DFT results

[HSE06] tetragonal CuAlSnSe4 (space group I-4), substitutional Mg impurity at the Cu site (remark: further charges may be stable): transition level above valence band (+1/-1) = 1.48 eV, transition level below conduction band (+1/-1) = 0.10 eV